Simulation summary

We ran PBEsol on Cu2In4SbPTe4 in No. 21 and found that its unit cell volume is 711.5 Å³ and its number of formula units Z is 2.
When NpPt2Ge2 in No. 139 is calculated with MACE-MPA-0 (machine-learned potential) (remark: not the ground state), the unit cell volume (Z = 2) is 185.7 Å³.
When LiMg6Zn2ScO10 in No. 12 is calculated with r²SCAN, the unit cell volume (Z = 2) is 380.4 Å³.
We ran EAM (force field) on Zr2Co2Au in No. 127 (remark: doubtful: it relaxed to a cell whose proportions differ from the given one's by over 8%) and found that its unit cell volume (Z = 2) is 170.9 Å³ and its volume per atom is 17.09 Å³.
When RuNi3 in No. 139 is calculated with HSE06 (remark: doubtful: the cells may be in different spin or electronic states, so their differences needn't come from the stated change), the unit cell volume (Z = 2) is 89.14 Å³.
When Ba3RhGa3 in No. 12 is calculated with r²SCAN, the unit cell volume is 858.2 Å³ and the number of atoms in the cell is 28.
We ran r²SCAN+rVV10 on Ru2NbIn in No. 225 and found that its unit cell volume (16 atoms) is 252.6 Å³.
When Co(IO3)3 in No. 146 is calculated with r²SCAN+rVV10, the unit cell volume (hexagonal axes, Z = 3) is 680.2 Å³.
We ran r²SCAN+D3(BJ) on Cd2Hg3S3Se2 in Imm2 and found that its unit cell volume is 534.0 Å³ and its number of atoms in the cell is 20.
When Sr7Bi23O40 in C2/m is calculated with r²SCAN+rVV10, the unit cell volume (140 atoms) is 2575 Å³.
When RbCuCdF6 in No. 74 is calculated with r²SCAN, the unit cell volume (Z = 4) is 544.3 Å³.
When Hf2Ti2Al3 in No. 191 is calculated with SevenNet-l3i5 (machine-learned potential), the unit cell volume is 126.8 Å³ and the number of atoms in the cell is 7.
When HfMn2Pd9 in R-3m is calculated with PBE, the unit cell volume (hexagonal axes, Z = 3) is 559.1 Å³.
We ran LDA on SnGe3 in No. 115 and found that its unit cell volume (4 atoms) is 98.07 Å³.
We ran r²SCAN+rVV10 on CaY2Se4 in No. 10 and found that its unit cell volume (7 atoms) is 195.8 Å³ and its volume per atom is 27.97 Å³.
When CuGa2AsTe2 in Cc is calculated with HSE06, the unit cell volume is 625.9 Å³, the number of atoms in the cell is 24 and the volume per atom is 26.08 Å³.